{"formula": "V2CoNiSi2", "sg": "P-3m1", "case": "2 + 2 superlattice", "xc": "vdW-DF3-opt1", "D(E) averaged from about 0.4 eV below to about 0.4 eV above E_F [states/eV per atom]": 0.967}
{"formula": "2H-tantalum disulphide", "case": "Hf-on-Ta substitution, 12.5% Hf", "xc": "HSE06+D3(BJ)", "remark": "doubtful: the cells may differ in a second way, such as a distortion that only some of them made, so their differences needn't come from the stated change", "D(E) averaged from about 0.4 eV below to about 0.4 eV above E_F [states/eV per atom]": 0.367}
{"formula": "Nb4Mo3Pt", "sg": "Pmmm, orthorhombic", "xc": "hybrid DFT (HSE06)", "D(E) averaged from about 0.4 eV below to about 0.4 eV above E_F [states/eV per atom]": 0.516}
{"formula": "La5GeSe4", "sg": "I4/m, tetragonal", "case": "neutral La vacancy (next to 2 Ge and 4 Se), 30-atom cell", "xc": "DFT-PBEsol", "D(E) averaged from about 0.4 eV below to about 0.4 eV above E_F [states/eV per atom]": 0.437}
{"formula": "LaY4Se5", "sg": "R-3m, rhombohedral", "case": "neutral Se vacancy (site 3 of 3), 30-atom cell", "xc": "DFT-PBEsol", "D(E) averaged from about 0.4 eV below to about 0.4 eV above E_F [states/eV per atom]": 0.518}
{"formula": "CrRh", "sg": "P4/mmm, tetragonal", "xc": "MS-PBEl", "D(E) averaged from about 0.4 eV below to about 0.4 eV above E_F [states/eV per atom]": 0.927}
{"formula": "Nb3Co8Al", "sg": "P3m1", "xc": "DFT-PBEsol", "D(E) averaged from about 0.4 eV below to about 0.4 eV above E_F [states/eV per atom]": 1.315, "spin polarization P close to the Fermi level [%]": -6.83, "max. atomic spin moment m_s [Bohr magnetons]": 0.490}
{"formula": "Ta2Mo5C3N4", "sg": "P-6m2, hexagonal", "xc": "DFT (r2SCAN)", "D(E) averaged from about 0.4 eV below to about 0.4 eV above E_F [states/eV per atom]": 0.405}